With r2SCAN, we obtain for cubic Sc₂Ge₂O₇ in Fd-3m a V_zz(Sc) of -4.80 ×10²¹ V/m², a (V_xx − V_yy)/V_zz at the Sc site of 0.00, a Sc quadrupolar coupling magnitude of 25.5 MHz, a highest Sc NQR frequency of 5.47 MHz, a V_zz(Ge) of 2.93 ×10²¹ V/m² and a (V_xx − V_yy)/V_zz at the Ge site of 0.00.
With r2SCAN+rVV10, we obtain for monoclinic CsCdIBr₂ in P2₁/m a V_zz(I) of 39.7 ×10²¹ V/m², a (V_xx − V_yy)/V_zz at the I site of 0.18, an I quadrupolar coupling magnitude of 661 MHz and a highest I NQR frequency of 197 MHz.
Calculations on AgPb5Cl12 in C2/m with r2SCAN+rVV10 yield a V_zz(Ag) of -5.91 ×10²¹ V/m² and a (V_xx − V_yy)/V_zz at the Ag site of 0.23.
Calculations on tetragonal Ba-Ag-Ga-Sn compound Ba₂Ag₄GaSn₃ in P-4m2 with r2SCAN yield a V_zz(Ba) of 3.12 ×10²¹ V/m², a (V_xx − V_yy)/V_zz at the Ba site of 0.18, a Ba quadrupolar coupling magnitude of 17.8 MHz, a highest Ba NQR frequency of 8.96 MHz, a V_zz(Ga) of -4.20 ×10²¹ V/m² and a (V_xx − V_yy)/V_zz at the Ga site of 0.00.
Calculations on monoclinic hafnium titanium palladium arsenide (HfTi₂Pd₄As₄) in Pm with r2SCAN yield a V_zz(Hf) of 9.56 ×10²¹ V/m², a (V_xx − V_yy)/V_zz at the Hf site of 0.77, a Hf quadrupolar coupling magnitude of 779 MHz and a highest Hf NQR frequency of 156 MHz.
Calculations on tetragonal BaFeAsO in P4/nmm with r2SCAN yield a V_zz(As) of -4.17 ×10²¹ V/m², a (V_xx − V_yy)/V_zz at the As site of 0.01, an As quadrupolar coupling magnitude of 31.4 MHz, a highest As NQR frequency of 15.7 MHz, a V_zz(O) of -0.97 ×10²¹ V/m² and a (V_xx − V_yy)/V_zz at the O site of 0.00.
With r2SCAN, we obtain for tetragonal Co-Pd compound Co₂Pd in I4/mmm a V_zz(Co) of 1.43 ×10²¹ V/m², a (V_xx − V_yy)/V_zz at the Co site of 0.00, a Co quadrupolar coupling magnitude of 14.6 MHz, a highest Co NQR frequency of 3.12 MHz, a V_zz(Pd) of 2.96 ×10²¹ V/m² and a (V_xx − V_yy)/V_zz at the Pd site of 0.00.
With r2SCAN, we obtain for Cs2MgMnH6 in P-3m1 a V_zz(H) of 0.60 ×10²¹ V/m², a (V_xx − V_yy)/V_zz at the H site of 0.71, a H quadrupolar coupling magnitude of 0.042 MHz and a highest H NQR frequency of 0.038 MHz.